First-principles data

Within MACE-MPA-0 (machine-learned potential), CuScS2 in P-42_1m, #113 is found to have a cell volume V of 142.1 Å³ and a number of atoms in the cell of 8.